{"compound": "InGaN2", "space_group": "P-4m2", "system": "+2.4% uniaxial strain along [001]", "method": "SevenNet-0 (machine-learned potential)", "volume per atom [Å^3/atom]": 13.9}